Within hybrid DFT (HSE06), monoclinic Ca₂GaSnN₃ in P2₁/m is found to have a cell volume (14 atoms) of 214.5 Å³ and a volume per atom of 15.32 Å³.
monoclinic Pa₂SeCl₈ in C2/m was studied in r2SCAN+rVV10, where its cell volume equals 743.8 Å³ and its number of atoms in the cell equals 22.
Rb3CuC4 in R-3m was studied in hybrid DFT (HSE06), where its cell volume (hexagonal axes) equals 656.6 Å³ and its number of formula units Z equals 3.
tetragonal MoMgZn₂ in P4/mmm was studied in DFT (r2SCAN), where its cell volume equals 62.05 Å³, its number of formula units Z equals 1 and its volume per atom equals 15.51 Å³.